Calculated properties

With DFT-HSE06, we obtain for PmBiPa2O8 (space group Pmmm) (remark: 4f levels left out) a calculated band gap of 3.14 eV. Calculations on PdSc2Sb3 (space group #115) (-0.75% biaxial strain parallel to (001)) with DFT-r2SCAN yield a near-Fermi-level density of states (DOS, window half-width ≈ 0.2 eV) of 0.556 states/eV per atom, an E_strain of 1.265 meV/atom and an average in-plane stress (σ_xx + σ_yy)/2 (tensile > 0) of -1.167 GPa. Calculations on BiCrF6 (space group R-3) with r2SCAN+U and HSE06 yield an ε_inf of 2.66, a vibrational part of the static dielectric constant of 6.58, an optical refractive index of 1.63, a birefringence δ of 0.035, a reflectivity below the band gap of 0.058 and an electronic polarisability of 9.98 Å³ per formula unit. With the RPA on formation and cohesion (on r2SCAN's orbitals), we obtain for B2 CaCd (space group Pm-3m) a RPA cohesive energy of 1.58 eV per atom and a formation energy in the random phase approximation of -0.294 eV per atom. Calculations on Zn5S2SeTe2 (space group #119) with DFT-r2SCAN yield a heat of formation of -0.75 eV per atom. With DFT-r2SCAN, we obtain for Au3Pt2Sr8 (space group #65) a heat of formation of -0.67 eV per atom. Calculations on V_H in CsSbH2Cl8 (space group #2) with r2SCAN+rVV10 with HSE06 band edges yield a transition level ε(1+/0) measured from the VBM of 1.52 eV, a donor ionization energy (1+/0) of 1.87 eV, an acceptor ionization energy (0/1-) of 2.23 eV and a transition level ε(0/1-) measured down from the CBM of 1.17 eV. With DFT-r2SCAN, we obtain for Pd3PtSb (space group C2/m) a shortest Pd–Sb distance of 2.62 angstrom and a shortest Pt–Sb distance of 2.64 angstrom. With DFT-r2SCAN, we obtain for CaPd2Au10 (space group Fmmm) a CIELAB lightness L* of 80, a color coordinate a* of 2, a CIELAB b* of 6 and a chroma C* of 6. Calculations on InY4N3 (space group #194) with DFT-r2SCAN yield an average QTAIM atomic volume of Y of 14.5 Å³, an average QTAIM atomic volume of In of 35.7 Å³ and an average QTAIM atomic volume of N of 16.5 Å³. With DFT-r2SCAN, we obtain for BiAc2K3O6 (space group #12) a shortest Bi–O distance of 2.45 angstrom, a shortest Ac–O distance of 2.53 angstrom and a shortest K–O distance of 2.80 angstrom. With DFT-r2SCAN, we obtain for the (001) facet of AgCu7 (space group #47) (outermost layer a half layer of Ag, subsurface Cu) a γ_surf of 1.40 J/m². Calculations on CrMoWV (space group #216) with DFT-r2SCAN yield an optical dielectric constant (real part, 633 nm) of 1.6 and an imaginary part of the dielectric constant at a wavelength of 633 nm of 33. With DFT-r2SCAN, we obtain for GaFe2Nd6 (space group #71) an atomic volume of 28.0 Å^3/atom. Calculations on CuBa2O3 (space group #71) with DFT-r2SCAN yield an a-axis CTE at room temperature of 11.4 10⁻⁶/K, an α_b (300 K) of 19.2 10⁻⁶/K and an axial thermal expansivity α_c at room temperature of 7.6 10⁻⁶/K. Calculations on the (001) facet of CuP2 (copper diphosphide) (space group #14) (outermost layer CuP, subsurface P, from the bulk band edges) with DFT-HSE06 yield a conduction band minimum below the vacuum level of 3.85 eV. Calculations on UEr3Tl3S8 (space group #166) with r2SCAN+rVV10 yield a local magnetic moment on U excluding 4f moments of 1.87 Bohr magnetons. With PET-OMat-S (machine-learned potential), we obtain for Nb2Pt7 (space group C2/m) a heat of formation of -0.34 eV per atom. With DFT-r2SCAN, we obtain for the (211) facet of Zn3Ni12Hf (space group #229) a γ_surf of 2.24 J/m². Calculations on IrCuAcO5 (space group #2) with DFT-HSE06 yield a calculated band gap of 1.49 eV. Calculations on the BiOCl/In2Se3-oct vdW heterojunction with r2SCAN+rVV10 yield a binding energy per unit area of 11.5 meV/Å^2, an interface spacing of 3.40 angstrom and an interface dipole (ID) of -0.0622 eV. With DFT-r2SCAN, we obtain for Rb3GaF6 (space group P21/c) an electron density-of-states effective mass of 0.50 m₀, an effective density of states in the conduction band at room temperature of 8.9e+18 cm⁻³, an E_CB2 − E_CB1 of 1.73 eV, a valence band DOS mass of 29 m₀, a 300 K effective density of valence-band states N_V of 3.9e+21 cm⁻³ and an energy separation between the two highest valence bands of 0.00 eV. Calculations on MoNa2Br6 (space group #148) with r2SCAN+U+rVV10 shifted to the HSE06 gap yield a calculated blueshift of the absorption onset from the bandgap of 0.33 eV, a direct absorption edge (α = 10 μm⁻¹) of 1.84 eV, a direct absorption coefficient at 589 nm of 13 per μm and a limiting efficiency of a 0.5-micrometre-thick solar cell based on the direct absorption spectrum of 23.3 %. With DFT-r2SCAN, we obtain for Pt5WV4 (space group #123) an average net Bader charge per V atom of 1.11 e, an average net Bader charge per W atom of 0.87 e and an average net Bader charge per Pt atom of -1.06 e.